DFT results

r2SCAN+rVV10 gives Na₃AsSe₃ (No. 198) a unit-cell volume (Z = 4) of 684.6 Å³.
r2SCAN+rVV10 gives thorium nitride iodide (No. 129) a unit-cell volume (6 atoms) of 156.4 Å³ and a volume per atom of 26.06 Å³.
r2SCAN+D3(BJ) predicts that BiSb₃SeTe₅ (No. 8) has a unit-cell volume (20 atoms) of 645.6 Å³.
r2SCAN predicts that Ti2NbSn (Fm-3m) has a unit-cell volume (16 atoms) of 284.1 Å³ and a volume per atom of 17.76 Å³.
SevenNet-0 (machine-learned potential) gives zinc-blende CdTe (F-43m) a unit-cell volume (Z = 4) of 291.5 Å³.
PBE+U gives KLaHfTiO6 (F-43m) a unit-cell volume of 526.1 Å³, a number of formula units Z of 4 and a volume per atom of 13.15 Å³.
HSE06 predicts that Na4Cu2PSb (Amm2) has a unit-cell volume of 358.7 Å³ and a number of atoms in the cell of 16.
PBEsol predicts that V₂ZrN₃ (No. 164) has a unit-cell volume of 57.15 Å³ and a number of formula units Z of 1.
HSEsol predicts that Heusler GaHfNi₂ has a unit-cell volume (16 atoms) of 214.2 Å³ and a volume per atom of 13.39 Å³.
HISS+SOC gives Ta (Im-3m) a unit-cell volume (2 atoms) of 36.25 Å³.
HSE06 predicts that SnCaAg₂Se₄ (No. 121) has a unit-cell volume (16 atoms) of 474.6 Å³.
PBEsol predicts that BiRbO₂ (No. 166) has a unit-cell volume (hexagonal axes, 12 atoms) of 219.3 Å³.
r2SCAN gives Al₄InCu₅ (No. 123) a unit-cell volume (10 atoms) of 138.1 Å³.
HSE06 predicts that Ce2N2S (P-3m1) has a unit-cell volume of 86.73 Å³, a number of formula units Z of 1 and a volume per atom of 17.35 Å³.
RPBE predicts that Sn₂CuAu (No. 58) has a unit-cell volume of 178.2 Å³ and a number of formula units Z of 2.
PET-OMAD-S (machine-learned potential) predicts that WV₃CN₂ (No. 44) has a unit-cell volume (Z = 2) of 136.9 Å³.